Computed values

With HLE17, we obtain for 2H-WTe2 (P63/mmc) (-1.5% uniaxial strain along [11-20]) a reflectivity R(λ = 589 nm) of 44.07 %, a refractive index n (λ = 589 nm) of 4.274, an extinction coefficient at 589 nm of 1.658, a refractive index n (λ = 193 nm) of 1.477 and an extinction coefficient at 193 nm of 1.732.